First-principles data

crystal  space group  method  result
SiAs4Te7  P-3m1  r²SCAN+rVV10  cell volume (12 atoms) 328.6 Å³
GaCu2Ti  Fm-3m  HSE06 hybrid DFT  cell volume 215.2 Å³; number of atoms in the cell 16; volume per atom 13.45 Å³
TaIr5  P2/m  DFT (PBEsol)  cell volume (6 atoms) 86.90 Å³
SrSiAs2  I-42d  DFT (PBEsol)  cell volume (Z = 4) 396.2 Å³
Cr2ScTlO8  C2/m  r²SCAN+U  cell volume (24 atoms) 399.8 Å³
rock-salt zinc oxide  -  revPBE  cell volume 82.83 Å³; number of formula units Z 4
Cu2HgIn2S5  Cm  r2SCAN meta-GGA  cell volume (Z = 2) 442.6 Å³
CuLiSe  P63/mmc  PBE0-1/3  cell volume 102.0 Å³; number of atoms in the cell 6
SiSe2  Ibam  PBE+D3(BJ)  cell volume (12 atoms) 322.0 Å³
Hf5Mg  P-62m  r2SCAN meta-GGA  cell volume (Z = 1) 132.5 Å³
Cd3Bi2O6  P-1  r2SCAN meta-GGA  cell volume 180.0 Å³; number of formula units Z 1
ordered Zr0.5Ti0.5SiO4  P-4m2  rigid-ion Morse (force field)  cell volume (12 atoms) 265.4 Å³
cubic gallium phosphide  -  DFT (PBE)  cell volume 170.2 Å³; number of formula units Z 4; volume per atom 21.28 Å³
ordered Al0.25In0.75N  P-43m  N12  cell volume 111.0 Å³; number of atoms in the cell 8
InBi15O24  P1  r²SCANh  cell volume 718.8 Å³; number of atoms in the cell 40; volume per atom 17.97 Å³
ordered W0.125Mo0.875N  P2/m  DFT (PBE)  cell volume (16 atoms) 162.0 Å³; volume per atom 10.12 Å³